Computed values

HoPd5Ge [P4/mmm]; PBEsol, quasi-harmonic to first order, at constant pressure, with the electrons' part, if any; heat capacity at constant pressure at 300 K by PBEsol 172.9 J/(mol K)
Tb2ZnSb4 [P-4m2]; PBEsol, quasi-harmonic to first order, at constant pressure, with the electrons' part, if any; heat capacity at constant pressure at 300 K by PBEsol 174.3 J/(mol K)
NaLi2Co3O6 [C2/m]; PET-OMAD-S (machine-learned potential); mean linear thermal expansion coefficient at 300 K 8.045 10⁻⁶/K; mean Grüneisen parameter at 300 K 0.995; heat capacity at constant pressure at 300 K 221.6 J/(mol K); entropy at 298.15 K 169.2 J/(mol K)
Nb2Ni [I4/mcm], temperature: 300; self-consistent phonons (a learned potential corrected by PBEsol, on DFT's structure as the potential relaxed it when warm); vibrational entropy at 300 K by SCPH in a potential corrected to PBEsol 94.5 J/(mol K); temperature from which it is stable by SCPH in a potential corrected to PBEsol 0.0 K
AlSnTaO6 [P42nm]; a learned potential, harmonic, at constant volume, on a structure that the potential relaxed and DFT didn't; harmonic heat capacity at 298 K by a learned potential 159.3 J/(mol K)
La2PSe [P4/mmm]; DFT (PBEsol); mean linear thermal expansion coefficient at 300 K 9.607 10⁻⁶/K; mean Grüneisen parameter at 300 K 1.548; heat capacity at constant pressure at 300 K 97.48 J/(mol K); entropy at 298.15 K 143.64 J/(mol K)
SrHf(BO3)2 [R-3], element: Sr; PBEsol, harmonic, at constant volume; harmonic heat capacity at 298 K by PBEsol 164 J/(mol K)
CsRbPtP2 [Cmcm], element: Rb; r2SCAN+rVV10, harmonic, at constant volume; harmonic heat capacity at 298 K by r2SCAN 117.0 J/(mol K)
LaBC5 [I41md]; PET-MAD, harmonic (on a structure that the potential relaxed and DFT didn't); ratio of the lowest phonon gap's upper edge to its lower (1 if there is no gap) by a learned potential 1.21; zero-point energy by a learned potential 116.6 meV per atom; vibrational entropy at 298 K by a learned potential 81.9 J/(mol K); harmonic heat capacity at 298 K by a learned potential 92.4 J/(mol K)
CsCl-type AuZn; DFT (PBEsol); mean linear thermal expansion coefficient at 300 K 21.42 10⁻⁶/K; mean Grüneisen parameter at 300 K 3.462; heat capacity at constant pressure at 300 K 52.22 J/(mol K); entropy at 298.15 K 94.44 J/(mol K) [observed: linear thermal expansion coefficient = 16.4 10⁻⁶/K (293 K), heat capacity = 52.6 J/(mol K) (298 K)]
AuCu3-type Pd3Mg; DFT (PBEsol); lowest optical phonon at the zone centre (negative if imaginary) 140.7 cm⁻¹; mean linear thermal expansion coefficient at 300 K 11.89 10⁻⁶/K; mean Grüneisen parameter at 300 K 2.020; heat capacity at constant pressure at 300 K 98.60 J/(mol K); entropy at 298.15 K 136.80 J/(mol K)
Be4Te3Se [P-43m]; DFT (PBEsol); mean linear thermal expansion coefficient at 300 K 7.404 10⁻⁶/K; mean Grüneisen parameter at 300 K 0.873; heat capacity at constant pressure at 300 K 164.16 J/(mol K); entropy at 298.15 K 202.40 J/(mol K)
Li2CoF4 [C2/m]; PBEsol, harmonic, at constant volume; harmonic heat capacity at 298 K by PBEsol 145.6 J/(mol K)
CsZr2Se6 [Immm]; PBEsol, harmonic; ratio of the lowest phonon gap's upper edge to its lower (1 if there is no gap) by PBEsol 1; zero-point energy by PBEsol 26.1 meV per atom; vibrational entropy at 298 K by PBEsol 342.0 J/(mol K); harmonic heat capacity at 298 K by PBEsol 215.1 J/(mol K)
TaPtSi [Pnma], element: Pt; PBEsol, harmonic, at constant volume; harmonic heat capacity at 298 K by PBEsol 67.8 J/(mol K)
Sr2Sc2(B2O5)(BO3)2 [P-1]; r2SCAN, harmonic, at constant volume; harmonic heat capacity at 298 K by r2SCAN 308 J/(mol K)
SrAg [P4/mmm]; PET-OMAD-S (machine-learned potential); mean linear thermal expansion coefficient at 300 K 25.34 10⁻⁶/K; mean Grüneisen parameter at 300 K 1.629; heat capacity at constant pressure at 300 K 51.02 J/(mol K); entropy at 298.15 K 101.42 J/(mol K)
diamond cubic Si [Fd-3m]; DFT (PBE); mean linear thermal expansion coefficient at 300 K 2.926 10⁻⁶/K; mean Grüneisen parameter at 300 K 0.480; heat capacity at constant pressure at 300 K 20.08 J/(mol K); entropy at 298.15 K 19.51 J/(mol K) [observed: linear thermal expansion coefficient = 2.6 10⁻⁶/K (diamond structure, 298 K), Grüneisen parameter = 0.44 (298 K, heat capacity taken from Debye model, expansion and bulk modulus), heat capacity = 20 J/(mol K) (diamond, 300 K), standard entropy = 18.83 J/(mol K) (298.15 K)]
SnGeO4 [I41md]; DFT (PBEsol); mean linear thermal expansion coefficient at 300 K 5.606 10⁻⁶/K; mean Grüneisen parameter at 300 K 1.159; heat capacity at constant pressure at 300 K 110.28 J/(mol K); entropy at 298.15 K 100.74 J/(mol K)
HfAu4 [I4/m], element: Au; PBEsol, harmonic; ratio of the lowest phonon gap's upper edge to its lower (1 if there is no gap) by PBEsol 1; zero-point energy by PBEsol 18.8 meV per atom; vibrational entropy at 298 K by PBEsol 223.0 J/(mol K); mean frequency of Au's vibrations by PBEsol 97 cm⁻¹; mean force constant of Au by PBEsol 121 N/m; root-mean-square displacement of Au along one axis at 0 K by PBEsol 0.0318 Å
KAgBi2S4 [C2/m], element: Ag; PBEsol, harmonic; ratio of the lowest phonon gap's upper edge to its lower (1 if there is no gap) by PBEsol 1; zero-point energy by PBEsol 24.7 meV per atom; vibrational entropy at 298 K by PBEsol 332.0 J/(mol K); mean frequency of Ag's vibrations by PBEsol 49 cm⁻¹; mean force constant of Ag by PBEsol 20 N/m; root-mean-square displacement of Ag along one axis at 0 K by PBEsol 0.0661 Å
SrMg4Sn4 [P4/mmm], element: Sr; a learned potential, harmonic, at constant volume, on a structure that the potential relaxed and DFT didn't; harmonic heat capacity at 298 K by a learned potential 216.0 J/(mol K)
Na3VO4 [Pnma]; a learned potential, harmonic, on a structure that the potential relaxed and DFT didn't; ratio of the lowest phonon gap's upper edge to its lower (1 if there is no gap) by a learned potential 1.21; zero-point energy by a learned potential 62.9 meV per atom; vibrational entropy at 298 K by a learned potential 179.2 J/(mol K) [observed: Na3VO4 (phase not stated): standard entropy = 190 J/(mol K) (298 K)]
LiAlO2 [P-3m1]; r2SCAN, harmonic, at constant volume; harmonic heat capacity at 298 K by r2SCAN 67.2 J/(mol K) [observed: LiAlO2 (α, R-3m): heat capacity = 67.83 J/(mol K) (298.15 K)]
NaInS2 [R-3m]; DFT (PBEsol); lowest optical phonon at the zone centre (negative if imaginary) 121.0 cm⁻¹; mean linear thermal expansion coefficient at 300 K 18.06 10⁻⁶/K; thermal expansion coefficient across the c axis at 300 K 14.60 10⁻⁶/K; thermal expansion coefficient along the c axis at 300 K 24.97 10⁻⁶/K; mean Grüneisen parameter at 300 K 1.450; heat capacity at constant pressure at 300 K 95.60 J/(mol K)
KNaAl2Si6O16 [P1]; a learned potential, harmonic, on a structure that the potential relaxed and DFT didn't; ratio of the lowest phonon gap's upper edge to its lower (1 if there is no gap) by a learned potential 1.01; zero-point energy by a learned potential 96.1 meV per atom; vibrational entropy at 298 K by a learned potential 424 J/(mol K)
GaB3P4 [P-43m]; DFT (PBEsol); mean linear thermal expansion coefficient at 300 K 3.712 10⁻⁶/K; mean Grüneisen parameter at 300 K 0.731; heat capacity at constant pressure at 300 K 138.40 J/(mol K); entropy at 298.15 K 113.52 J/(mol K)
face-centered cubic Ag; PET-OMAD-S (machine-learned potential); mean linear thermal expansion coefficient at 300 K 17.15 10⁻⁶/K; mean Grüneisen parameter at 300 K 2.386; heat capacity at constant pressure at 300 K 25.14 J/(mol K); entropy at 298.15 K 40.63 J/(mol K) [observed: linear thermal expansion coefficient = 19.7 10⁻⁶/K, Grüneisen parameter = 2.4 (close-packed), heat capacity = 25.3 J/(mol K) (bulk), standard entropy = 42.55 J/(mol K) (native silver, 298 K)]
TaP [P-6m2]; PET-OMAD-S (machine-learned potential); lowest optical phonon at the zone centre (negative if imaginary) 364.7 cm⁻¹; mean linear thermal expansion coefficient at 300 K 6.202 10⁻⁶/K; mean Grüneisen parameter at 300 K 1.525; heat capacity at constant pressure at 300 K 43.76 J/(mol K); entropy at 298.15 K 50.20 J/(mol K)
ScCuAl [P-62m]; PBEsol, quasi-harmonic to first order, at constant pressure; heat capacity at constant pressure at 300 K by PBEsol 70.8 J/(mol K)
Cs2AgGaF6 [Fm-3m]; a learned potential, harmonic, at constant volume, on a structure that the potential relaxed and DFT didn't; harmonic heat capacity at 298 K by a learned potential 223 J/(mol K)
KF [Fm-3m]; DFT (PBEsol); mean linear thermal expansion coefficient at 300 K 32.70 10⁻⁶/K; mean Grüneisen parameter at 300 K 1.591; heat capacity at constant pressure at 300 K 49.42 J/(mol K); entropy at 298.15 K 66.48 J/(mol K) [observed: linear thermal expansion coefficient = 30 10⁻⁶/K, Grüneisen parameter = 1.45 (298 K, thermal expansion), heat capacity = 49.04 J/(mol K) (298 K), standard entropy = 66.6 J/(mol K) (298 K)]